First-principles data

When HfNbTaTiC$_{4}$ (P$\bar{1}$) is calculated with HSE06, the cell volume V is 177.7 Å³ and the number of atoms in the cell is 16. We ran LDA on K2Na2GeO4 (C2/m) and found that its volume of the conventional unit cell is 251.4 Å³, its number of atoms in the cell is 18 and its volume per atom is 13.97 Å³. We ran PET-OMat-S (machine-learned potential) on Rh$_{2}$Ni$_{3}$ (I4/mmm) and found that its unit cell volume (Z = 2) is 122.1 Å³. When LiMnVF$_{6}$ (P321) is calculated with r²SCAN+U, the unit cell volume is 305.1 Å³ and the number of atoms in the cell is 27. When CsSbO$_{3}$ (Pm$\bar{3}$m) is calculated with PBEsol, the unit cell volume (Z = 1) is 70.75 Å³ and the volume per atom is 14.15 Å³. We ran r2SCAN on CrMn$_{2}$Ir$_{5}$ (Pbam) and found that its volume of the conventional unit cell (Z = 2) is 219.5 Å³. When MgZrPtAu (F-43m) is calculated with r2SCAN, the unit cell volume is 288.2 Å³ and the number of atoms in the cell is 16. When Ti$_{2}$RhAu$_{3}$ (P4mm) is calculated with PBEsol, the volume of the conventional unit cell (6 atoms) is 96.03 Å³. We ran r2SCAN on Sr$_{2}$FeRhO$_{6}$ (I4/mmm) and found that its unit cell volume is 472.8 Å³ and its number of formula units Z is 4. When Fe(CF3SO3)2·6H2O (P-1) is calculated with r²SCAN+U+rVV10, the unit-cell volume is 357.4 Å³, the number of atoms in the cell is 35 and the volume per atom is 10.21 Å³. We ran PBE+D3 on spinel ZnGa2O4 (Fd-3m) and found that its conventional cell volume (56 atoms) is 591.9 Å³. We ran GFN1-xTB (tight binding) on In$_{2}$PAs (Ima2) and found that its volume of the conventional unit cell is 871.7 Å³, its number of formula units Z is 8 and its volume per atom is 27.24 Å³. When PdAuSn$_{8}$ (C222) is calculated with PBE, the volume of the unit cell (Z = 2) is 510.5 Å³. We ran PET-OMAD-S (machine-learned potential) on AgZn$_{5}$ (P$\bar{6}$2m) and found that its unit cell volume is 85.13 Å³ and its number of atoms in the cell is 6. We ran r2SCAN on K$_{2}$Hg$_{7}$ (P$\bar{3}$m1) and found that its unit cell volume is 264.8 Å³, its number of formula units Z is 1 and its volume per atom is 29.42 Å³. When Al$_{6}$TeSe$_{5}$ (C2/m) is calculated with SevenNet-l3i5 (machine-learned potential), the unit cell volume is 502.8 Å³, the number of atoms in the cell is 24 and the volume per atom is 20.95 Å³.